Simulation summary

## GeSi4 (R3m)
GFN1-xTB (tight binding) results
conventional cell volume (hexagonal axes): 672.3 Å³
number of atoms in the cell: 30
volume per atom: 22.41 Å³

## InN3ScY (P4/nmm)
r²SCAN results
volume of the unit cell: 155.7 Å³
number of atoms in the cell: 12
volume per atom: 12.98 Å³

## AgBaCuSb2 (P4/nmm)
GGA-PBEsol results
unit cell volume (10 atoms): 241.7 Å³

## Ag2Cu2O3 (I41/amd)
r2SCAN+U results
unit-cell volume (28 atoms): 371.3 Å³

## HfLiSe2 (P-3m1)
r2SCAN+rVV10 results
volume of the unit cell (4 atoms): 77.92 Å³

## NbZr2TiSi4 (Pm)
GGA-PBE results
unit cell volume (Z = 2): 263.7 Å³

## MgPt3Si2 (C2/m)
r²SCAN results
unit cell volume: 577.1 Å³
number of atoms in the cell: 36

## Sr2Sc5In3O2 (I4/mmm)
r²SCAN results
unit cell volume (24 atoms): 537.1 Å³